Within r2SCAN, V2CN [P63/mmc] is found to have a net moment of 0.00 μB/formula unit.